Simulation summary

C₈H₁₅NO₆ (P1); r²SCAN+rVV10; energy above hull 116 meV/atom; cohesive energy 4.53 eV/atom; density 1.47 g/cm³